{"formula": "monoclinic Na3CoP2O8", "sg": "C2/c, #15", "xc": "PBE+U", "remark": "another spin order may be lower", "magnetic moment per formula unit [μB]": 4.00}
{"formula": "C15 TaCo2", "sg": "Fd-3m", "xc": "PBEsol+SOC", "magnetic moment per formula unit [μB]": 0.66}
{"formula": "Ca3Bi2O", "sg": "Pbam", "xc": "r²SCAN", "magnetic moment per formula unit [μB]": 0.00}
{"formula": "As8O11", "sg": "P-1", "xc": "r²SCAN", "magnetic moment per formula unit [μB]": 0.00}
{"formula": "Fr2AgNiF6", "sg": "I4/mmm", "xc": "r2SCAN+U", "magnetic moment per formula unit [μB]": 1.0}
{"formula": "B19 TiPt", "xc": "r²SCAN", "remark": "the magnetic order is undecided", "magnetic moment per formula unit [μB]": 0.00}
{"formula": "Pd2Si", "sg": "P-62m", "xc": "GGA-PBEsol", "magnetic moment per formula unit [μB]": 0.00}
{"formula": "monoclinic lanthanum iridium oxide (La2IrO6)", "sg": "P21/c, #14", "xc": "r²SCAN", "magnetic moment per formula unit [μB]": 0.00}
{"formula": "tetragonal Mn2RhSn", "xc": "r²SCAN", "magnetic moment per formula unit [μB]": 0.00}
{"formula": "orthorhombic intermetallic CrNi3", "sg": "Pmmn, #59", "xc": "AM05", "remark": "not the ground state", "magnetic moment per formula unit [μB]": 0.00}
{"formula": "rhombohedral SnSb2Te4", "sg": "R-3m, #166", "xc": "r²SCAN", "magnetic moment per formula unit [μB]": 0.00}
{"formula": "Li2CoFeAlS5", "sg": "P1", "xc": "r²SCAN", "remark": "the magnetic order is undecided", "magnetic moment per formula unit [μB]": 2.0}
{"formula": "Ta3WB3C", "sg": "Cmcm", "xc": "GGA-PBE", "magnetic moment per formula unit [μB]": 0.00}
{"formula": "tetragonal LaNiSiH", "sg": "I41md, #109", "xc": "GGA-PBE", "magnetic moment per formula unit [μB]": 0.00}
{"formula": "hexagonal iron indium boride (Fe6In2B)", "sg": "P-62m, #189", "xc": "r²SCAN", "remark": "another spin order may be lower", "magnetic moment per formula unit [μB]": 15.44}
{"formula": "NdCuO3", "sg": "Imma", "xc": "r2SCAN+U", "remark": "4f moments left out", "magnetic moment per formula unit [μB]": 0.00}
{"formula": "trigonal lanthanum bismuth manganese oxide (LaBiMn4O12)", "sg": "P-31m, #162", "xc": "r2SCAN+U", "magnetic moment per formula unit [μB]": 0.00}
{"formula": "orthorhombic indium tantalum oxide (In2Ta2O5)", "sg": "Imm2, #44", "xc": "r²SCAN", "magnetic moment per formula unit [μB]": 0.00}
{"formula": "tetragonal lutetium cobalt boride (LuCo4B4)", "sg": "P42/nmc, #137", "xc": "r²SCAN", "magnetic moment per formula unit [μB]": 0.00}
{"formula": "CrC4", "sg": "P4/mnc", "xc": "PBEsol+SOC", "remark": "another spin order may be lower", "magnetic moment per formula unit [μB]": 2.34}
{"formula": "monoclinic lithium nickel platinum oxide (Li4NiPtO6)", "sg": "C2, #5", "xc": "r2SCAN+U", "magnetic moment per formula unit [μB]": 0.00}
{"formula": "hexagonal NdInSbN", "sg": "P63mc, #186", "xc": "HSE", "remark": "4f moments left out", "magnetic moment per formula unit [μB]": 0.00}
{"formula": "AlB2-type chromium diboride", "sg": "P6/mmm, #191", "xc": "TM", "remark": "other calculations of this phase find no net moment", "magnetic moment per formula unit [μB]": 1.51}
{"formula": "MnCoPd2Ni8", "sg": "I4mm", "xc": "r2SCAN+rVV10", "remark": "another spin order may be lower", "magnetic moment per formula unit [μB]": 11.93}
{"formula": "orthorhombic zirconium iron hydride (Zr2FeH5)", "sg": "Cmcm, #63", "xc": "r²SCAN", "magnetic moment per formula unit [μB]": 0.00}
{"formula": "rhombohedral lanthanum magnesium tin oxide (La2MgSnO6)", "sg": "R-3, #148", "xc": "r2SCANh", "magnetic moment per formula unit [μB]": 0.00}
{"formula": "BaHgO2", "sg": "P63/mmc", "xc": "r²SCAN", "magnetic moment per formula unit [μB]": 0.00}
{"formula": "monoclinic intermetallic FePt2Ni2", "sg": "C2/m, #12", "xc": "GGA-PBEsol", "remark": "another spin order may be lower", "magnetic moment per formula unit [μB]": 4.41}
{"formula": "trigonal vanadium tin sulfide (VSn2S6)", "sg": "P-3m1, #164", "xc": "DFT-LDA", "remark": "another spin order may be lower", "magnetic moment per formula unit [μB]": 1.04}
{"formula": "orthorhombic intermetallic TiTaNbCo9", "sg": "Amm2, #38", "xc": "TPSS", "remark": "another spin order may be lower", "magnetic moment per formula unit [μB]": 5.88}
{"formula": "hexagonal CsGa3(SeO3)2F6", "sg": "P63mc, #186", "xc": "r2SCAN+rVV10", "magnetic moment per formula unit [μB]": 0.00}
{"formula": "orthorhombic CaH2B2O5", "sg": "Pmn21, #31", "xc": "r2SCAN+rVV10", "magnetic moment per formula unit [μB]": 0.00}